Calculated properties

Hole carriers in chalcopyrite BeSiAs$_2$ was studied in r²SCAN + spin-orbit coupling, where its Seebeck coefficient S at T = 600 K and doping concentration 1e+18 cm⁻³ equals 566 uV/K, its Seebeck coefficient S at T = 600 K and doping concentration 1e+19 cm⁻³ equals 370 uV/K, its Seebeck coefficient S at T = 600 K and doping concentration 1e+20 cm⁻³ equals 194 uV/K and its Seebeck coefficient S at T = 600 K and doping concentration 1e+21 cm⁻³ equals 74 uV/K.

Holes in Li2ZnSnSe4 (space group Pc) was studied in HSE06 + spin-orbit coupling, where its Seebeck coefficient S at T = 600 K and doping concentration 1e+18 cm⁻³ equals 620 uV/K, its Seebeck coefficient S at T = 600 K and doping concentration 1e+19 cm⁻³ equals 423 uV/K, its Seebeck coefficient S at T = 600 K and doping concentration 1e+20 cm⁻³ equals 236 uV/K and its Seebeck coefficient S at T = 600 K and doping concentration 1e+21 cm⁻³ equals 81 uV/K.

Electron carriers in Ba$_3$Ga$_4$O$_9$ (barium gallium oxide) (space group P$\bar{1}$, #2) was studied in r²SCAN + spin-orbit coupling, where its Seebeck coefficient S at T = 600 K and doping concentration 1e+18 cm⁻³ equals -462 uV/K, its Seebeck coefficient S at T = 600 K and doping concentration 1e+19 cm⁻³ equals -268 uV/K and its Seebeck coefficient S at T = 600 K and doping concentration 1e+20 cm⁻³ equals -103 uV/K.

Hole carriers in YAsTe (space group Pnma, #62) was studied in r²SCAN + spin-orbit coupling (remark: The undoped crystal's own electrons and holes change the coefficient by 10 μV/K or more up to 10²¹ per cm³ at 300 K, up to 10²¹ at 600 K and up to 10²¹ at 900 K, and the second set's often at heavier doping and lower temperature too. Those values, of which some even have their sign reversed, hang on the overlap, and on giving electrons and holes the same relaxation time. r2SCAN can close a real gap. HSE06 gives these bands no gap), where its Seebeck coefficient S at T = 600 K and doping concentration 1e+18 cm⁻³ equals -23 uV/K, its Seebeck coefficient S at T = 600 K and doping concentration 1e+19 cm⁻³ equals -22 uV/K and its Seebeck coefficient S at T = 600 K and doping concentration 1e+20 cm⁻³ equals -19 uV/K.

Holes in DyMgIn (space group P-62m) was studied in r²SCAN + spin-orbit coupling (remark: The undoped crystal's own electrons and holes change the coefficient by 10 μV/K or more up to 10²⁰ per cm³ at 300 K, up to 10²¹ at 600 K and up to 10²¹ at 900 K, and the second set's often at heavier doping and lower temperature too. Those values, of which some even have their sign reversed, hang on the overlap, and on giving electrons and holes the same relaxation time. r2SCAN can close a real gap. In the DFT code and without spin-orbit coupling, HSE06 gives these bands no gap), where its Seebeck coefficient S at T = 600 K and doping concentration 1e+18 cm⁻³ equals -27 uV/K, its Seebeck coefficient S at T = 600 K and doping concentration 1e+19 cm⁻³ equals -27 uV/K, its Seebeck coefficient S at T = 600 K and doping concentration 1e+20 cm⁻³ equals -25 uV/K and its Seebeck coefficient S at T = 600 K and doping concentration 1e+21 cm⁻³ equals 33 uV/K.

Hole carriers in NaCaIrH$_6$ (sodium calcium iridium hydride) (space group F$\bar{4}$3m, #216) was studied in r²SCAN + spin-orbit coupling (remark: The holes are so heavy that they may hop rather than move in bands, which the calculation assumes), where its Seebeck coefficient S at T = 600 K and doping concentration 1e+18 cm⁻³ equals 860 uV/K, its Seebeck coefficient S at T = 600 K and doping concentration 1e+19 cm⁻³ equals 662 uV/K, its Seebeck coefficient S at T = 600 K and doping concentration 1e+20 cm⁻³ equals 463 uV/K and its Seebeck coefficient S at T = 600 K and doping concentration 1e+21 cm⁻³ equals 262 uV/K.

Electron carriers in Sr$_2$SnSe$_3$ (strontium tin selenide) (space group Immm, #71) was studied in HSE06 + spin-orbit coupling, where its Seebeck coefficient S at T = 600 K and doping concentration 1e+18 cm⁻³ equals -586 uV/K, its Seebeck coefficient S at T = 600 K and doping concentration 1e+19 cm⁻³ equals -388 uV/K, its Seebeck coefficient S at T = 600 K and doping concentration 1e+20 cm⁻³ equals -199 uV/K and its Seebeck coefficient S at T = 600 K and doping concentration 1e+21 cm⁻³ equals -57 uV/K.

Within r²SCAN + spin-orbit coupling, hole carriers in γ-Zn$_3$(PO$_4$)$_2$ is found to have a Seebeck coefficient S at T = 600 K and doping concentration 1e+18 cm⁻³ of 741 uV/K, a Seebeck coefficient S at T = 600 K and doping concentration 1e+19 cm⁻³ of 542 uV/K, a Seebeck coefficient S at T = 600 K and doping concentration 1e+20 cm⁻³ of 346 uV/K and a Seebeck coefficient S at T = 600 K and doping concentration 1e+21 cm⁻³ of 159 uV/K.

Conduction electrons in double perovskite BiKCs$_{2}$F$_{6}$ was studied in r²SCAN + spin-orbit coupling (remark: The electrons are so heavy that they may hop rather than move in bands, which the calculation assumes), where its Seebeck coefficient S at T = 600 K and doping concentration 1e+18 cm⁻³ equals -776 uV/K, its Seebeck coefficient S at T = 600 K and doping concentration 1e+19 cm⁻³ equals -577 uV/K, its Seebeck coefficient S at T = 600 K and doping concentration 1e+20 cm⁻³ equals -378 uV/K and its Seebeck coefficient S at T = 600 K and doping concentration 1e+21 cm⁻³ equals -175 uV/K.

Within r²SCAN + spin-orbit coupling, hole carriers in pseudobrookite-type Ga$_2$TiO$_5$ is found to have a Seebeck coefficient S at T = 600 K and doping concentration 1e+18 cm⁻³ of 746 uV/K, a Seebeck coefficient S at T = 600 K and doping concentration 1e+19 cm⁻³ of 548 uV/K, a Seebeck coefficient S at T = 600 K and doping concentration 1e+20 cm⁻³ of 351 uV/K and a Seebeck coefficient S at T = 600 K and doping concentration 1e+21 cm⁻³ of 167 uV/K.

Electrons in Ca2(C2O4)Cl2·2H2O (space group C2/m) was studied in HSE06 + spin-orbit coupling, where its Seebeck coefficient S at T = 600 K and doping concentration 1e+18 cm⁻³ equals -746 uV/K, its Seebeck coefficient S at T = 600 K and doping concentration 1e+19 cm⁻³ equals -547 uV/K, its Seebeck coefficient S at T = 600 K and doping concentration 1e+20 cm⁻³ equals -349 uV/K and its Seebeck coefficient S at T = 600 K and doping concentration 1e+21 cm⁻³ equals -151 uV/K.

Within HSE06 + spin-orbit coupling, electron carriers in Ca$_2$NCl (space group R$\bar{3}$m, #166) is found to have a Seebeck coefficient S at T = 600 K and doping concentration 1e+18 cm⁻³ of -621 uV/K, a Seebeck coefficient S at T = 600 K and doping concentration 1e+19 cm⁻³ of -423 uV/K, a Seebeck coefficient S at T = 600 K and doping concentration 1e+20 cm⁻³ of -231 uV/K and a Seebeck coefficient S at T = 600 K and doping concentration 1e+21 cm⁻³ of -79 uV/K.

Electron carriers in C$_{20}$H$_{12}$FeN$_8$Pt (space group P$\bar{1}$, #2) was studied in HSE06 + spin-orbit coupling (remark: The electrons are so heavy that they may hop rather than move in bands, which the calculation assumes), where its Seebeck coefficient S at T = 600 K and doping concentration 1e+18 cm⁻³ equals -736 uV/K, its Seebeck coefficient S at T = 600 K and doping concentration 1e+19 cm⁻³ equals -537 uV/K, its Seebeck coefficient S at T = 600 K and doping concentration 1e+20 cm⁻³ equals -337 uV/K and its Seebeck coefficient S at T = 600 K and doping concentration 1e+21 cm⁻³ equals -121 uV/K.

Within r²SCAN + spin-orbit coupling, electrons in CdZnTe2 (space group R3m) is found to have a Seebeck coefficient S at T = 600 K and doping concentration 1e+18 cm⁻³ of -303 uV/K, a Seebeck coefficient S at T = 600 K and doping concentration 1e+19 cm⁻³ of -132 uV/K and a Seebeck coefficient S at T = 600 K and doping concentration 1e+20 cm⁻³ of -49 uV/K.

Electron carriers in Sr$_2$RuH$_6$ (strontium ruthenium hydride) (space group Fm$\bar{3}$m, #225) was studied in HSE06 + spin-orbit coupling, where its Seebeck coefficient S at T = 600 K and doping concentration 1e+18 cm⁻³ equals -648 uV/K, its Seebeck coefficient S at T = 600 K and doping concentration 1e+19 cm⁻³ equals -450 uV/K, its Seebeck coefficient S at T = 600 K and doping concentration 1e+20 cm⁻³ equals -257 uV/K and its Seebeck coefficient S at T = 600 K and doping concentration 1e+21 cm⁻³ equals -98 uV/K.

Electrons in Zr3Ni4Sb2As2 (space group I-42m) was studied in HSE06 + spin-orbit coupling, where its Seebeck coefficient S at T = 600 K and doping concentration 1e+18 cm⁻³ equals -566 uV/K, its Seebeck coefficient S at T = 600 K and doping concentration 1e+19 cm⁻³ equals -376 uV/K, its Seebeck coefficient S at T = 600 K and doping concentration 1e+20 cm⁻³ equals -216 uV/K and its Seebeck coefficient S at T = 600 K and doping concentration 1e+21 cm⁻³ equals -92 uV/K.

Hole carriers in Hf$_2$N$_2$S (space group Immm, #71) was studied in r²SCAN + spin-orbit coupling, where its Seebeck coefficient S at T = 600 K and doping concentration 1e+18 cm⁻³ equals 580 uV/K, its Seebeck coefficient S at T = 600 K and doping concentration 1e+19 cm⁻³ equals 383 uV/K, its Seebeck coefficient S at T = 600 K and doping concentration 1e+20 cm⁻³ equals 194 uV/K and its Seebeck coefficient S at T = 600 K and doping concentration 1e+21 cm⁻³ equals 45 uV/K.

Within HSE06 + spin-orbit coupling, electron carriers in B20 RhSi (space group P2$_1$3, #198) is found to have a Seebeck coefficient S at T = 600 K and doping concentration 1e+18 cm⁻³ of 15 uV/K, a Seebeck coefficient S at T = 600 K and doping concentration 1e+19 cm⁻³ of 15 uV/K, a Seebeck coefficient S at T = 600 K and doping concentration 1e+20 cm⁻³ of 9 uV/K and a Seebeck coefficient S at T = 600 K and doping concentration 1e+21 cm⁻³ of -36 uV/K.

Within r²SCAN + spin-orbit coupling, holes in NdOCl (space group P4/nmm) is found to have a Seebeck coefficient S at T = 600 K and doping concentration 1e+18 cm⁻³ of 839 uV/K, a Seebeck coefficient S at T = 600 K and doping concentration 1e+19 cm⁻³ of 641 uV/K, a Seebeck coefficient S at T = 600 K and doping concentration 1e+20 cm⁻³ of 443 uV/K and a Seebeck coefficient S at T = 600 K and doping concentration 1e+21 cm⁻³ of 247 uV/K.

Electrons in Mg4TiN4 (space group P-1) was studied in r²SCAN + spin-orbit coupling, where its Seebeck coefficient S at T = 600 K and doping concentration 1e+18 cm⁻³ equals -500 uV/K, its Seebeck coefficient S at T = 600 K and doping concentration 1e+19 cm⁻³ equals -304 uV/K and its Seebeck coefficient S at T = 600 K and doping concentration 1e+20 cm⁻³ equals -130 uV/K.

Within HSE06 + spin-orbit coupling, electrons in La3BO3N2 (space group Pnma) is found to have a Seebeck coefficient S at T = 600 K and doping concentration 1e+18 cm⁻³ of -520 uV/K, a Seebeck coefficient S at T = 600 K and doping concentration 1e+19 cm⁻³ of -324 uV/K and a Seebeck coefficient S at T = 600 K and doping concentration 1e+20 cm⁻³ of -145 uV/K.

Within HSE06 + spin-orbit coupling, electron carriers in Rb$_3$PdH$_5$ (rubidium palladium hydride) (space group P4/mbm, #127) is found to have a Seebeck coefficient S at T = 600 K and doping concentration 1e+18 cm⁻³ of -731 uV/K, a Seebeck coefficient S at T = 600 K and doping concentration 1e+19 cm⁻³ of -533 uV/K, a Seebeck coefficient S at T = 600 K and doping concentration 1e+20 cm⁻³ of -336 uV/K and a Seebeck coefficient S at T = 600 K and doping concentration 1e+21 cm⁻³ of -150 uV/K.

Electron carriers in BaMg(CO$_3$)$_2$ (space group R$\bar{3}$c, #167) was studied in HSE06 + spin-orbit coupling, where its Seebeck coefficient S at T = 600 K and doping concentration 1e+18 cm⁻³ equals -608 uV/K, its Seebeck coefficient S at T = 600 K and doping concentration 1e+19 cm⁻³ equals -412 uV/K, its Seebeck coefficient S at T = 600 K and doping concentration 1e+20 cm⁻³ equals -226 uV/K and its Seebeck coefficient S at T = 600 K and doping concentration 1e+21 cm⁻³ equals -80 uV/K.

Within HSE06 + spin-orbit coupling, hole carriers in Ba$_3$SnO$_5$ (barium tin oxide) (space group I4/mcm, #140) is found to have a Seebeck coefficient S at T = 600 K and doping concentration 1e+18 cm⁻³ of 798 uV/K, a Seebeck coefficient S at T = 600 K and doping concentration 1e+19 cm⁻³ of 600 uV/K, a Seebeck coefficient S at T = 600 K and doping concentration 1e+20 cm⁻³ of 401 uV/K and a Seebeck coefficient S at T = 600 K and doping concentration 1e+21 cm⁻³ of 202 uV/K.

Within HSE06 + spin-orbit coupling, electron carriers in BaCa$_2$PdO$_5$ (barium calcium palladium oxide) (space group Immm, #71) is found to have a Seebeck coefficient S at T = 600 K and doping concentration 1e+18 cm⁻³ of -604 uV/K, a Seebeck coefficient S at T = 600 K and doping concentration 1e+19 cm⁻³ of -408 uV/K, a Seebeck coefficient S at T = 600 K and doping concentration 1e+20 cm⁻³ of -230 uV/K and a Seebeck coefficient S at T = 600 K and doping concentration 1e+21 cm⁻³ of -73 uV/K.

Electron carriers in luzonite-type In$_{0.75}$Ga$_{0.25}$As (space group P$\bar{4}$3m, #215) was studied in r²SCAN + spin-orbit coupling (remark: The undoped crystal's own electrons and holes change the coefficient by 10 μV/K or more up to 10¹⁸ per cm³ at 600 K and up to 10¹⁸ at 900 K, and the second set's often at heavier doping and lower temperature too. Those values hang on the gap, and on giving electrons and holes the same relaxation time. r2SCAN usually makes a gap too narrow. HSE06 gives these bands a gap of 0.48 eV), where its Seebeck coefficient S at T = 600 K and doping concentration 1e+18 cm⁻³ equals -132 uV/K and its Seebeck coefficient S at T = 600 K and doping concentration 1e+19 cm⁻³ equals -66 uV/K.

Holes in Al17O21N3 (space group P1) was studied in r²SCAN + spin-orbit coupling (remark: The holes are so heavy that they may hop rather than move in bands, which the calculation assumes), where its Seebeck coefficient S at T = 600 K and doping concentration 1e+18 cm⁻³ equals 779 uV/K, its Seebeck coefficient S at T = 600 K and doping concentration 1e+19 cm⁻³ equals 580 uV/K, its Seebeck coefficient S at T = 600 K and doping concentration 1e+20 cm⁻³ equals 382 uV/K and its Seebeck coefficient S at T = 600 K and doping concentration 1e+21 cm⁻³ equals 181 uV/K.

Hole carriers in Hg$_2$SO$_4$ (space group P2/c, #13) was studied in r²SCAN + spin-orbit coupling, where its Seebeck coefficient S at T = 600 K and doping concentration 1e+18 cm⁻³ equals 527 uV/K, its Seebeck coefficient S at T = 600 K and doping concentration 1e+19 cm⁻³ equals 331 uV/K, its Seebeck coefficient S at T = 600 K and doping concentration 1e+20 cm⁻³ equals 152 uV/K and its Seebeck coefficient S at T = 600 K and doping concentration 1e+21 cm⁻³ equals 46 uV/K.

Holes in ScMo2O7F (space group P2/c) was studied in HSE06 + spin-orbit coupling, where its Seebeck coefficient S at T = 600 K and doping concentration 1e+18 cm⁻³ equals 733 uV/K, its Seebeck coefficient S at T = 600 K and doping concentration 1e+19 cm⁻³ equals 534 uV/K, its Seebeck coefficient S at T = 600 K and doping concentration 1e+20 cm⁻³ equals 337 uV/K and its Seebeck coefficient S at T = 600 K and doping concentration 1e+21 cm⁻³ equals 155 uV/K.

Hole carriers in CaYBiSe$_4$ (calcium yttrium bismuth selenide) (space group P2/m, #10) was studied in r²SCAN + spin-orbit coupling, where its Seebeck coefficient S at T = 600 K and doping concentration 1e+18 cm⁻³ equals 662 uV/K, its Seebeck coefficient S at T = 600 K and doping concentration 1e+19 cm⁻³ equals 466 uV/K, its Seebeck coefficient S at T = 600 K and doping concentration 1e+20 cm⁻³ equals 285 uV/K and its Seebeck coefficient S at T = 600 K and doping concentration 1e+21 cm⁻³ equals 126 uV/K.

Holes in Be2SnSiP4 (space group I-4) was studied in r²SCAN + spin-orbit coupling, where its Seebeck coefficient S at T = 600 K and doping concentration 1e+18 cm⁻³ equals 578 uV/K, its Seebeck coefficient S at T = 600 K and doping concentration 1e+19 cm⁻³ equals 382 uV/K, its Seebeck coefficient S at T = 600 K and doping concentration 1e+20 cm⁻³ equals 203 uV/K and its Seebeck coefficient S at T = 600 K and doping concentration 1e+21 cm⁻³ equals 85 uV/K.

Electron carriers in Nd$_2$O$_2$(O$_2$) (space group C2/m, #12) was studied in r²SCAN + spin-orbit coupling, where its Seebeck coefficient S at T = 600 K and doping concentration 1e+18 cm⁻³ equals -682 uV/K, its Seebeck coefficient S at T = 600 K and doping concentration 1e+19 cm⁻³ equals -484 uV/K, its Seebeck coefficient S at T = 600 K and doping concentration 1e+20 cm⁻³ equals -292 uV/K and its Seebeck coefficient S at T = 600 K and doping concentration 1e+21 cm⁻³ equals -131 uV/K.